First-principles data

DFT (r2SCAN) predicts that Ba8NiAu2 (space group C2/m) has a volume of the conventional unit cell of 1061 Å³, a number of atoms in the cell of 22 and a volume per atom of 48.24 Å³.